Simulation summary

Mg1 O2 Zn1 [Pmc21] was studied in PBEsol, where its volume of the conventional unit cell equals 94.85 Å³ and its number of formula units Z equals 2.
Ba1 Pt1 Sr2 [Cc] was studied in r2SCAN, where its cell volume equals 722.4 Å³ and its number of formula units Z equals 4.
NH4NbO(C2O4)2·4H2O [P21/m] was studied in r2SCAN+rVV10, where its unit cell volume (62 atoms) equals 549.3 Å³.
AlTaW2O8 [P2/c] was studied in r2SCAN+U, where its unit cell volume equals 260.6 Å³, its number of atoms in the cell equals 24 and its volume per atom equals 10.86 Å³.
Within PBE, PbGe [P-3m1] is found to have a unit cell volume (Z = 2) of 122.9 Å³ and a volume per atom of 30.73 Å³.
La3 Pt8 Sr1 [R3m] was studied in r2SCAN, where its unit cell volume (hexagonal axes) equals 717.5 Å³ and its number of formula units Z equals 3.
Sr3AcSb2N [Immm] was studied in r2SCAN+rVV10, where its unit cell volume equals 446.9 Å³ and its number of formula units Z equals 2.
Within r2SCAN+rVV10, Au1 Br1 I2 Rb4 [P2/m] is found to have a cell volume V (Z = 1) of 354.5 Å³.
Within rev-vdW-DF2, Se10 Sn1 Zr4 [C2/m] is found to have a cell volume (Z = 2) of 765.9 Å³.
Within r2SCAN, Sc2C (discandium carbide) [R-3m] is found to have a conventional cell volume (hexagonal axes) of 159.7 Å³, a number of formula units Z of 3 and a volume per atom of 17.74 Å³.
Within HISS+SOC, Mg1 S1 Se2 Te2 Zn4 [Cm] is found to have a volume of the unit cell (20 atoms) of 498.9 Å³ and a volume per atom of 24.95 Å³.
L12 Pt3Ge was studied in HSE06, where its cell volume (Z = 1) equals 60.30 Å³ and its volume per atom equals 15.08 Å³.